trigonal Sb<sub>2</sub>Se<sub>3</sub> (space group P-3m1) by r²SCAN+rVV10 => unit cell volume 138.2 Å³, number of formula units Z 1
tetragonal RuS<sub>2</sub> (space group P4<sub>2</sub>/mnm) by LAK => unit cell volume 108.7 Å³, number of formula units Z 2
trigonal Co<sub>3</sub>NiGa<sub>2</sub> (space group P-3m1) by PET-OMat-S (machine-learned potential) => unit cell volume (6 atoms) 69.49 Å³
tetragonal MgGeAs<sub>2</sub> (space group I-42d) by HISS => unit cell volume 389.4 Å³, number of atoms in the cell 16
Fe3Al2Si3O12 (space group Ia-3d) by B3LYP => unit cell volume 1570 Å³, number of formula units Z 8
rhombohedral LuGaO (space group R-3m) by r²SCAN => unit cell volume (hexagonal axes, Z = 6) 304.4 Å³, volume per atom 16.91 Å³
hexagonal CuFe (space group P-6m2) by SevenNet-0 (machine-learned potential) => unit cell volume (2 atoms) 24.29 Å³
trigonal CdZn<sub>3</sub>O<sub>4</sub> (space group P3m1) by PET-MAD-S 1.6 (machine-learned potential) => unit cell volume (8 atoms) 102.3 Å³
monoclinic C<sub>4</sub>H<sub>6</sub>CoO<sub>6</sub> (space group P2<sub>1</sub>/c) by r²SCAN+U+rVV10 => unit cell volume 296.1 Å³, number of formula units Z 2
tetragonal CuAgZnGeS<sub>4</sub> (space group I-4) by HSE06 => unit cell volume 324.7 Å³, number of atoms in the cell 16, volume per atom 20.29 Å³
Sn4S3Te (space group C2/m) by PBEsol => unit cell volume 405.5 Å³, number of formula units Z 2
monoclinic SnSi<sub>7</sub>C<sub>8</sub> (space group Cm) by PBE => unit cell volume 356.9 Å³, number of formula units Z 2, volume per atom 11.15 Å³
monoclinic MgPbSn<sub>2</sub>Se<sub>4</sub> (space group P2/m) by MACE-MPA-0 (machine-learned potential) => unit cell volume (Z = 1) 215.8 Å³, volume per atom 26.98 Å³
Yb3Ir3Ga8 (space group Immm) by r²SCAN => unit cell volume (28 atoms) 499.2 Å³
rhombohedral Pb<sub>4</sub>CdS<sub>3</sub>Se<sub>2</sub> (space group R3m) by AM05 => unit cell volume (hexagonal axes) 768.1 Å³, number of atoms in the cell 30, volume per atom 25.60 Å³
Ni3PtO6 (space group P21/c) by r²SCAN+U => unit cell volume (Z = 2) 197.8 Å³
TaNbWMo3 (space group Pm) by PBEsol (remark: doubtful: it relaxed to a cell whose proportions differ from the given one's by over 8%) => unit cell volume 96.18 Å³, number of atoms in the cell 6
Sr2HfRuO6 (space group I4/m, #87) by PBEsol => unit cell volume 253.5 Å³, number of formula units Z 2
hexagonal Mn<sub>4</sub>GeSiC<sub>2</sub> (space group P-6m2) by r²SCAN => unit cell volume 87.28 Å³, number of atoms in the cell 8
hexagonal TiPd<sub>2</sub>In (space group P6<sub>3</sub>/mmc) by PBEsol => unit cell volume 135.6 Å³, number of atoms in the cell 8
Nb5MoCN5 (space group P3m1, #156) by PBEsol => unit cell volume 127.5 Å³, number of atoms in the cell 12
tetragonal TiRh<sub>3</sub>Ga<sub>2</sub> (space group P4/mmm) by r²SCAN => unit cell volume (6 atoms) 83.64 Å³
orthorhombic MoSe<sub>2</sub> (space group Pnnm) by MS0 => unit cell volume (6 atoms) 113.8 Å³
Ga2SeS4 (space group C2/m) by LDA => unit cell volume 288.2 Å³, number of atoms in the cell 14
orthorhombic AlBNP (space group Pmm2) by LDA => unit cell volume (Z = 1) 43.61 Å³
NaSbS2 (space group R-3m) by r²SCAN => unit cell volume (hexagonal axes) 274.7 Å³, number of atoms in the cell 12, volume per atom 22.89 Å³
olivine LiFeAsO4 (space group Pnma) by LDA => unit cell volume (28 atoms) 294.7 Å³
monoclinic Pd<sub>8</sub>Cd<sub>5</sub>Au<sub>3</sub>Bi<sub>2</sub> (space group Cm) by r²SCAN => unit cell volume (Z = 2) 643.5 Å³
triclinic K<sub>2</sub>Al<sub>2</sub>Se<sub>3</sub>S (space group P1) by PBEsol => unit cell volume (8 atoms) 260.1 Å³, volume per atom 32.52 Å³
rhombohedral CoCrCl<sub>6</sub> (space group R3) by r²SCAN+U+rVV10 => unit cell volume (hexagonal axes) 507.8 Å³, number of atoms in the cell 24, volume per atom 21.16 Å³
tetragonal CoCuAl (space group P4/nmm) by r²SCAN => unit cell volume (Z = 2) 71.56 Å³
CoTi2O4 (space group Fd-3m) by MACE-MPA-0 (machine-learned potential) => unit cell volume (56 atoms) 619.3 Å³, volume per atom 11.06 Å³